First-principles data

Mg2Zr2Ir3 (R-3m) by DFT (r2SCAN) => computed E_g (with SOC) 0.00 eV
PbPaWO6 (P-31c) by DFT (r2SCAN) => distance to the convex hull 150 meV/atom, E_coh 6.37 eV atom⁻¹, mass density 8.47 g/cm3, heat of formation with spin-orbit effects included -2.532 eV atom⁻¹
MgNb4O10 (P1) by AMSET without the carriers' screening of phonons (r²SCAN's bands fitted to HSE06's, with spin-orbit coupling) => μ_h (AMSET, 600 K) 1 cm²/(V s), p-type PF_max (AMSET, 600 K) 3.0 μW/(cm K²), p-type Seebeck coefficient S (10¹⁹ cm⁻³, 600 K, AMSET) 520 μV/K, peak p-type ZT at 600 K with an assumed lattice thermal conductivity 0.17, second-best-axis μ_p at 600 K computed with AMSET 1 cm²/(V s), hole POP scattering rate at 600 K (undoped crystal) 323.7 per ps
Sr2Pd4CuSn3 (P-4m2) by DFT (r2SCAN) => volume 22.2 Å³ per atom
melt-quenched amorphous B–N–H (68 at.% B, 5 at.% N and 27 at.% H, 1.439 g/cc) by r²SCAN+rVV10 (remark: a learned potential made the glass; this method failed its lab check; its conductivities tend to be low) => harmonic (Allen-Feldman) thermal conductivity at 600 K 0.741 W/mK
Ba2ScPd3As4 (P-4m2) by DFT (r2SCAN) => nearest-neighbour Pd–As distance 2.54 Å, nearest-neighbour Sc–As distance 2.70 Å, nearest-neighbour Ba–As distance 3.40 Å
Cu3IrCd8 (Pm-3m) by HISS => volume 20.9 Å³ per atom
V11Ni (Immm) by DFT (PBEsol) => volume 12.7 Å³ per atom
CaHg2Zn2Se5 (I-4m2) by rVV10 => volume 28.7 Å³ per atom
Ca3CuON2 (P4/mmm) by DFT (r2SCAN) (remark: metallic, and in good metals electrons carry most of the heat) => B/G ratio 1.73, v_l 6.97 km/s, shear-wave speed c_s 3.98 km/s, average speed of sound 4.42 km/s, T_Debye 536 K, minimum lattice thermal conductivity κ_min 1.4 W/mK
Pd8SnAs2 (P-1) by DFT (r2SCAN) => C24 -1.5 GPa, C25 -3.7 GPa, C26 5.9 GPa, C34 2.2 GPa, C35 5.7 GPa, C36 -6.7 GPa
Ta2Se3 (P21/m), +1% uniaxial deformation along [100] by AM05 => electronic DOS in a window of about ±0.2 eV centered on the Fermi energy 0.425 states/eV per atom